IrP₃H₃ in C2/m, #12 was studied in r2SCAN, where its formation energy per atom equals -0.33 eV per atom.
LiBe2H3I2 in P321 was studied in vdW-DF-cx, where its formation energy per atom equals -0.45 eV per atom.
Measurements on VO (Fm-3m) find a formation enthalpy of -418.4 kJ/mol (298 K). VO in Pmmn, #59 was studied in PBE, where its formation energy per atom equals -1.66 eV per atom.
GdMoB₂ in Pnma, #62 was studied in r2SCAN, where its formation energy per atom equals -0.41 eV per atom.
NiPdO₄ in P2₁/c, #14 was studied in r²SCAN+rVV10, where its formation energy per atom equals -0.68 eV per atom.
NaHgIn₂ in P4/mmm, #123 was studied in r2SCAN, where its formation energy per atom equals -0.15 eV per atom.
Within r2SCAN, CsCd₄As₃ in R-3m, #166 is found to have a formation energy per atom of -0.35 eV per atom.
K₂Ti₆O₁₃ in C2/m, #12 was studied in HSE06, where its formation energy per atom equals -3.04 eV per atom.
Within LDA, LiAuGe in P6₃/mmc, #194 is found to have a formation energy per atom of -0.40 eV per atom.
Within r2SCAN, Y3PS3 in I4132 is found to have a formation energy per atom of -2.24 eV per atom.
Within PBE, LiRuAs in P4/nmm, #129 is found to have a formation energy per atom of -0.52 eV per atom.
Within r²SCAN+rVV10, SnGeSeS in R3m, #160 is found to have a formation energy per atom of -0.30 eV per atom.